First-principles data

Q: What does r2SCAN+rVV10 shifted to the HSE06 gap give for Sn(SO₄)₂·2H₂O (space group P2₁/c, #14)?
A: The n at 589 nm along the indicatrix axis 31° from the crystallographic c axis is 1.62, the refractive index at 589 nm for light polarized along b is 1.64 and the refractive index for 589 nm light polarised at an angle of 48° to the a-axis is 1.65.

Q: What does r2SCAN+rVV10 shifted to the HSE06 gap give for PbFrI₂Br (space group P4/mmm, #123)?
A: The ordinary-ray index of refraction at a wavelength of 589 nm is 2.75 and the nc(589 nm) is 2.40.

Q: What does r2SCAN+rVV10 shifted to the HSE06 gap give for C₆H₆BFO₂ (space group P2₁/c, #14)?
A: The n at 589 nm along the indicatrix axis 46° from the crystallographic c axis is 1.62, the refractive index at 589 nm for light polarized along b is 1.77 and the refractive index for 589 nm light polarised at an angle of 44° to the a-axis is 1.92.

Q: What does r2SCAN shifted to the HSE06 gap give for MgCdO2 (space group R-3m)?
A: The ordinary-ray index of refraction at a wavelength of 589 nm is 2.01 and the nc(589 nm) is 2.09.

Task: estimate the r2SCAN+rVV10 shifted to the HSE06 gap result for Cu₂KIBr₂ (space group P2₁/m, #11).
Answer: refractive index at 589 nm for light polarized along b 2.03, n at 589 nm along the indicatrix axis 38° from the crystallographic c axis 2.05 and refractive index for 589 nm light polarised at an angle of 17° to the a-axis 2.11

Task: estimate the r2SCAN+U shifted to the HSE06 gap result for Fe₁₀OF₁₉ (space group Amm2, #38).
Answer: refractive index na at 589 nm 1.78, refractive index at 589 nm for light polarized along b 1.60 and nc(589 nm) 1.64

Task: estimate the r2SCAN+rVV10 shifted to the HSE06 gap result for KTlCdSe2 (space group C2/m).
Answer: refractive index for 589 nm light polarised at an angle of 11° to the a-axis 2.61, refractive index at 589 nm for light polarized along b 2.66 and n at 589 nm along the indicatrix axis 23° from the crystallographic c axis 2.83

Q: What does r2SCAN+rVV10 shifted to the HSE06 gap give for CoH₄C₆O₃ (space group P1̄, #2)?
A: The index of refraction at 589 nm approximately perpendicular to the bc-plane is 1.85, the refractive index at 589 nm for light polarized at 36° to b is 1.87 and the n at 589 nm along the indicatrix axis 34° from the crystallographic c axis is 1.94.

Task: estimate the r2SCAN+U+rVV10 shifted to the HSE06 gap result for Fe₂CaCl₆ (space group C2/m, #12).
Answer: n at 589 nm along the indicatrix axis 5° from the crystallographic c axis 1.80, index of refraction at 589 nm approximately perpendicular to the bc-plane 1.85 and refractive index at 589 nm for light polarized along b 1.87

Task: estimate the r2SCAN shifted to the HSE06 gap result for Mo₂NpLiO₈ (space group C2, #5).
Answer: refractive index (589 nm, nearly ⊥ ab plane) 2.06, refractive index for 589 nm light polarised at an angle of 4° to the a-axis 2.39 and refractive index at 589 nm for light polarized along b 2.70

Task: estimate the r2SCAN+U shifted to the HSE06 gap result for Co₃P₄O₁₆ (space group P2₁/c, #14).
Answer: refractive index (589 nm, nearly ⊥ ab plane) 1.22, refractive index for 589 nm light polarised at an angle of 10° to the a-axis 2.40 and refractive index at 589 nm for light polarized along b 3.16

Q: What does r2SCAN+rVV10 shifted to the HSE06 gap give for Cd₂Cs₂Se₂S (space group C2/m, #12)?
A: The n at 589 nm along the indicatrix axis 21° from the crystallographic c axis is 2.28, the refractive index for 589 nm light polarised at an angle of 11° to the a-axis is 2.37 and the refractive index at 589 nm for light polarized along b is 2.40.

Q: What does r2SCAN+rVV10 shifted to the HSE06 gap give for BiAgSrS₃ (space group P2₁/m, #11)?
A: The refractive index for 589 nm light polarised at an angle of 30° to the a-axis is 2.99, the n at 589 nm along the indicatrix axis 16° from the crystallographic c axis is 3.08 and the refractive index at 589 nm for light polarized along b is 3.13.

Q: What does r2SCAN shifted to the HSE06 gap+SOC give for PbRb₂P₂S₆ (space group R3̄m, #166)?
A: The ordinary-ray index of refraction at a wavelength of 589 nm is 2.98 and the nc(589 nm) is 3.14.

Task: estimate the r2SCAN shifted to the HSE06 gap result for AgRbO (space group I4/mmm, #139).
Answer: ordinary-ray index of refraction at a wavelength of 589 nm 2.04 and nc(589 nm) 1.86

Q: What does r2SCAN+rVV10 shifted to the HSE06 gap give for C₁₄H₁₁Br₂N (space group P2₁, #4)?
A: The refractive index for 589 nm light polarised at an angle of 20° to the a-axis is 1.66, the refractive index at 589 nm for light polarized along b is 2.05 and the n at 589 nm along the indicatrix axis 25° from the crystallographic c axis is 2.20.